crystal & space group & functional & spontaneous polarization [μC/cm2] & upper limit of the energy barrier to polarisation reversal [meV atom⁻¹] & upper bound to the double-well depth of the polar distortion [meV atom⁻¹] & upper limit of the intrinsic coercive field [MV/cm] & total-energy difference E(nonpolar reference) − E(polar) [meV atom⁻¹] \\
\hline
ordered Mg0.2Zn0.8S & P3m1 & r²SCAN & 62.5 & 154 & 154 & 48.0 & 154 \\